First-principles data

| Crystal | Space group | Functional | Result |
|---|---|---|---|
| SnZr₂GeO₈ | I4̄2m | r2SCAN | unit-cell volume (24 atoms) 262.0 Å³; volume per atom 10.92 Å³ |
| Al₅NiRu₄ | C2/m | SevenNet-l3i5 (machine-learned potential) | unit-cell volume (Z = 2) 265.4 Å³; volume per atom 13.27 Å³ |
| InSbS | C2/m | MACE-MPA-0+D3(BJ) (machine-learned potential) | unit-cell volume 361.2 Å³; number of formula units Z 4 |
| Fe₄CrNb₂Zr | R3m | r2SCAN | unit-cell volume (hexagonal axes) 1039 Å³; number of atoms in the cell 72 |
| CB₄Cl₆O | R3m | r²SCAN+rVV10 | unit-cell volume (hexagonal axes, Z = 3) 743.8 Å³ |
| ZnSiAs₂ | Pna2₁ | r2SCAN | unit-cell volume 343.7 Å³; number of formula units Z 4; volume per atom 21.48 Å³ |
| Rh₃P₃I₅Cl | P31m | r²SCAN+D3(BJ) | unit-cell volume (Z = 1) 298.1 Å³; volume per atom 24.84 Å³ |
| TiLaSi₂ | Pmn2₁ | PET-OMat-S (machine-learned potential) | unit-cell volume 157.9 Å³; number of formula units Z 2 |
| Zn₂NiFe | P4/mmm | r2SCAN | unit-cell volume (Z = 1) 48.47 Å³ |
| Zn₄HgS₅ | R3m | r²SCAN+rVV10 | unit-cell volume (hexagonal axes) 613.8 Å³; number of atoms in the cell 30; volume per atom 20.46 Å³ |
| CoMo₃ | Cmmm | SevenNet-l3i5 (machine-learned potential) | unit-cell volume (8 atoms) 117.3 Å³; volume per atom 14.66 Å³ |
| ThNi2Si2 | I4/mmm | PBEsol | unit-cell volume 154.8 Å³; number of atoms in the cell 10 |
| Sr₃OTe₂ | C2/c | r2SCAN | unit-cell volume (48 atoms) 1541 Å³ |
| Mo2Re2S7Se | P3m1 | HSE06+D3(BJ) | unit-cell volume 202.6 Å³; number of formula units Z 1; volume per atom 16.88 Å³ |
| CuV2S4 | F-43m | PBEsol | unit-cell volume 892.6 Å³; number of formula units Z 8 |
| C₄H₁₄Cl₂CoN₂O₆ | P2₁/c | PBEsol | unit-cell volume (58 atoms) 576.0 Å³ |